Simulation summary

According to r2SCAN+rVV10, Be$_{2}$Br$_{3}$Cl [Cm, monoclinic] has a m*$_{h}$,b of 2.7 m_0, a hole band mass in a direction inclined at 8° to [001] of 3.1 m_0 and an effective hole mass along a direction tilted 8° from the normal to the b–c plane of 7.1 m_0.
According to r2SCAN+rVV10, PuAuRbS$_{3}$ [Cmcm, orthorhombic] has a c-axis hole mass m$_{h}$,c of 0.69 m_0 and a m$_{h}$* (∥ a) of 3.0 m_0.
According to r2SCAN+rVV10, Ag$_{2}$K$_{2}$GeBr$_{6}$ [C2/m, monoclinic] has a hole band mass in a direction inclined at 12° to [001] of 0.91 m_0, an effective hole mass along a direction tilted 12° from the normal to the b–c plane of 1.2 m_0 and a m*$_{h}$,b of 1.3 m_0.
At the DFT (r2SCAN) level, UK$_{2}$As$_{2}$O$_{9}$ [Pmmn, orthorhombic] shows a m*$_{h}$,b of 8.3 m_0, a c-axis hole mass m$_{h}$,c of 8.8 m_0 and a m$_{h}$* (∥ a) of 24 m_0.